Compound, Symmetry, Theory, Cell volume V (Z = 2) [Å³]
F₄NpO₂Tl₂, #12, r2SCAN, 320.8